Simulation summary

r²SCAN with HSE06 band edges predicts that a Rh3Te2/AlGaN2(000-1) Schottky contact (remark: this method failed its lab check) has an Ec − EF at the interface of 2.79 eV and an EF − Ev at the interface of 1.39 eV.
r²SCAN+rVV10 with HSE06 band edges predicts that a cubic cobalt disilicide (111) contact on tin selenide (111) (Cmcm) (remark: this method failed a lab check: a barrier's change between two metals on one substrate) has an Ec − EF at the interface of 0.40 eV and an EF − Ev at the interface of 0.09 eV.
r²SCAN with HSE06 band edges gives a vanadium disilicide/silicon(111) Schottky contact, with interfacial F (remark: this method failed its lab check) an Ec − EF at the interface of 0.47 eV and an EF − Ev at the interface of 0.64 eV.
r²SCAN with HSE06 band edges predicts that an AuZn/AlGaN2(0001) Schottky contact (remark: this method failed its lab check) has an Ec − EF at the interface of 1.76 eV and an EF − Ev at the interface of 2.43 eV.
r²SCAN+rVV10 with HSE06 band edges gives a B2 VTc(100) contact on titanium dioxide (100) (P42/mnm) (remark: this method failed a lab check: a barrier's change between two metals on one substrate) an Ec − EF at the interface of 0.48 eV and an EF − Ev at the interface of 2.89 eV.
r²SCAN+rVV10 with HSE06 band edges gives the yttrium orthoaluminate (100)/CuZn(110) interface an Ec − EF at the interface of 3.19 eV.
r²SCAN+rVV10 with HSE06 band edges gives an orthorhombic ditungsten carbide (010) contact on trigonal CaMg2Sb2(0001) (remark: this method failed a lab check: a barrier's change between two metals on one substrate) an Ec − EF at the interface of 0.521 eV and an EF − Ev at the interface of 0.654 eV.
r²SCAN+rVV10 with HSE06 band edges predicts that a B2 TbMg(100) contact on cubic strontium titanate (100) (remark: this method failed a lab check: a barrier's change between two metals on one substrate; 4f levels left out) has an Ec − EF at the interface of 0.10 eV and an EF − Ev at the interface of 3.24 eV.
r²SCAN+rVV10 with HSE06 band edges predicts that a hexagonal niobium diselenide (0001) contact on 6H silicon carbide (0001)B (remark: this method failed a lab check: a barrier's change between two metals on one substrate) has an Ec − EF at the interface of 2.14 eV and an EF − Ev at the interface of 0.78 eV.
r²SCAN with HSE06 band edges gives a niobium digermanide/indium arsenide (001) Schottky contact (remark: this method failed a lab check: a barrier's change between two contacts on one III–V crystal; this method failed a lab check: a barrier's change between two nitrides or other such compounds on Si or Ge) an Ec − EF at the interface of -0.60 eV and an EF − Ev at the interface of 0.85 eV.
r²SCAN with HSE06 band edges predicts that ScSi on AlGaN2(000-1) (remark: this method failed its lab check) has an Ec − EF at the interface of 1.40 eV and an EF − Ev at the interface of 2.78 eV.
r²SCAN+rVV10 with HSE06 band edges gives a CrB-type nickel monoboride (010) contact on monoclinic AlGa3N4(010) [wurtzite (11-20)] (remark: this method failed a lab check: a barrier's change between two metals on one substrate) an Ec − EF at the interface of 1.77 eV and an EF − Ev at the interface of 1.96 eV.
r²SCAN with HSE06 band edges gives an Ir2Si/silicon(110) Schottky contact, with interfacial Al (remark: this method failed its lab check) an Ec − EF at the interface of 0.63 eV and an EF − Ev at the interface of 0.49 eV.
r²SCAN+rVV10 with HSE06 band edges gives I4/mmm In(101) on P63/mmc SrCuAs(0001) (remark: this method failed a lab check: a barrier's change between two metals on one substrate) an Ec − EF at the interface of 0.660 eV and an EF − Ev at the interface of -0.135 eV.
r²SCAN+rVV10 with HSE06 band edges gives a cubic MgPd(111) contact on trigonal InSiTe3(0001) (remark: this method failed a lab check: a barrier's change between two metals on one substrate) an Ec − EF at the interface of 0.11 eV and an EF − Ev at the interface of 0.76 eV.
r²SCAN+rVV10 with HSE06 band edges gives a monoclinic titanium monoxide (001) contact on triclinic In4Sn3O12(001) (remark: this method failed a lab check: a barrier's change between two metals on one substrate) an Ec − EF at the interface of -0.91 eV and an EF − Ev at the interface of 3.69 eV.